{"formula": "Sn2SbCl", "sg": "#187", "xc": "GGA-PBEsol", "cell volume V (4 atoms) [Å³]": 117.6, "volume per atom [Å³]": 29.40}
{"formula": "NbI2Br2", "sg": "#71", "xc": "r2SCAN+D4", "unit cell volume (20 atoms) [Å³]": 670.6, "volume per atom [Å³]": 33.53}
{"formula": "defect pyrochlore CsW2O6", "xc": "GGA-PBE", "unit cell volume [Å³]": 1133, "number of formula units Z": 8}
{"formula": "BaSrZnTeO6", "sg": "#148", "xc": "r2SCAN+rVV10", "cell volume (hexagonal axes) [Å³]": 809.4, "number of atoms in the cell": 60}
{"formula": "Ba5SrC12O12N12", "sg": "#155", "xc": "r2SCAN+rVV10", "cell volume V (hexagonal axes) [Å³]": 1673, "number of formula units Z": 3}
{"formula": "YNiO3", "sg": "Pnma", "xc": "r2SCAN meta-GGA", "cell volume (20 atoms) [Å³]": 210.0}
{"formula": "In5GaAlN7", "sg": "R3m", "xc": "GGA-PBEsol", "volume of the unit cell (hexagonal axes, 42 atoms) [Å³]": 483.3}
{"formula": "Tl2Se5", "sg": "#12", "xc": "HSEsol", "unit cell volume [Å³]": 377.9, "number of formula units Z": 2}
{"formula": "K2GaBiO4", "sg": "#10", "xc": "MACE-MPA-0 (machine-learned potential)", "cell volume [Å³]": 124.0, "number of formula units Z": 1, "volume per atom [Å³]": 15.50}
{"formula": "epsilon-InSe", "sg": "P-6m2", "xc": "DFT-LDA", "conventional cell volume [Å³]": 225.8, "number of formula units Z": 4}
{"formula": "MgP4", "sg": "#14", "xc": "HSEsol", "unit cell volume [Å³]": 192.0, "number of atoms in the cell": 10}
{"formula": "W2TiMoSi4", "sg": "#6", "xc": "r2SCAN meta-GGA", "conventional cell volume (8 atoms) [Å³]": 113.4, "volume per atom [Å³]": 14.17}
{"formula": "monoclinic NaNiO2", "xc": "PBE+D3", "cell volume V [Å³]": 79.20, "number of formula units Z": 2}
{"formula": "SrCa3Te3S", "sg": "Amm2", "xc": "vdW-DF-cx", "cell volume [Å³]": 484.8, "number of formula units Z": 2}
{"formula": "InAlSe2", "sg": "#140", "xc": "DFT-LDA", "cell volume [Å³]": 380.9, "number of atoms in the cell": 16}
{"formula": "Ti3Se2S2", "sg": "#12", "xc": "r2SCAN meta-GGA", "unit cell volume [Å³]": 264.5, "number of formula units Z": 2}
{"formula": "Na2SeO", "sg": "P4/mmm", "xc": "MACE-MPA-0 (machine-learned potential)", "unit cell volume (4 atoms) [Å³]": 64.19}
{"formula": "CsCl-type RuAl", "xc": "GGA-PBEsol", "conventional cell volume [Å³]": 26.45, "number of atoms in the cell": 2, "volume per atom [Å³]": 13.23}
{"formula": "B3 MgO", "xc": "GGA-PBE", "unit cell volume [Å³]": 97.81, "number of atoms in the cell": 8}
{"formula": "C18H4F4N4S4", "sg": "P-1", "xc": "r2SCAN+D3(BJ)", "cell volume V [Å³]": 407.8, "number of formula units Z": 1}
{"formula": "SiC", "sg": "#194", "xc": "MACE-MPA-0 (machine-learned potential)", "unit cell volume [Å³]": 36.25, "number of formula units Z": 2}
{"formula": "TaW3CN3", "sg": "#25", "xc": "PET-OMat-S (machine-learned potential)", "conventional cell volume [Å³]": 84.50, "number of formula units Z": 1}
{"formula": "CeIn3", "sg": "#221", "xc": "r2SCAN+D4", "cell volume (Z = 1) [Å³]": 102.4}
{"formula": "IrBiSb", "sg": "#14", "xc": "SevenNet-0 (machine-learned potential)", "volume of the unit cell (12 atoms) [Å³]": 292.1}
{"formula": "Sb4SiSe4S4", "sg": "#216", "xc": "r2SCAN+U", "cell volume V [Å³]": 1392, "number of formula units Z": 4}
{"formula": "CoPd", "sg": "#123", "xc": "r2SCAN meta-GGA", "cell volume (2 atoms) [Å³]": 26.24}
{"formula": "K3NaAg2As2", "sg": "#6", "xc": "r2SCAN+rVV10", "volume of the conventional unit cell (8 atoms) [Å³]": 220.3, "volume per atom [Å³]": 27.54}
{"formula": "CdZn4SSe4", "sg": "#119", "xc": "GGA-PBEsol", "cell volume V [Å³]": 454.7, "number of formula units Z": 2}
{"formula": "Ni9GaSi2", "sg": "#123", "xc": "r2SCAN meta-GGA", "cell volume V (Z = 1) [Å³]": 127.4, "volume per atom [Å³]": 10.62}
{"formula": "U3Ni4Si4", "sg": "#71", "xc": "r2SCAN meta-GGA", "conventional cell volume (Z = 2) [Å³]": 365.2}
{"formula": "CaAu5", "sg": "F-43m", "xc": "GGA-PBE", "volume of the conventional unit cell [Å³]": 485.7, "number of formula units Z": 4}
{"formula": "SrGaGeH", "sg": "P3m1", "xc": "revPBE+D3(BJ)", "unit cell volume [Å³]": 74.53, "number of formula units Z": 1, "volume per atom [Å³]": 18.63}